According to r2SCAN, Rh2CrGe [Fm-3m] has an energy above hull of 58 meV/atom, a cohesive energy of 4.95 eV/atom, a states at Fermi level of 0.48 per eV per atom, an unenhanced Sommerfeld coefficient of 4.56 mJ/(mol K²) and a density of 9.98 g/cm³.